Simulation summary

Compound & Space group & Theory & Result \\
\hline
BeCl$_{4}$I$_{2}$ & P$\bar{4}$, no. 81 & rev-vdW-DF2 & volume of the unit cell 270.4 Å³; number of formula units Z 1 \\
double perovskite Ca$_{2}$CrO$_{6}$Sb & - & r²SCAN+U & volume of the unit cell (20 atoms) 229.4 Å³ \\
GaIn$_{3}$N$_{4}$ & Pm, no. 6 & PET-OMAD-S (machine-learned potential) & volume of the unit cell 115.4 Å³; number of formula units Z 1 \\
Ga2SbAs & I-42d & r²SCAN+rVV10 & volume of the unit cell 405.1 Å³; number of atoms in the cell 16; volume per atom 25.32 Å³ \\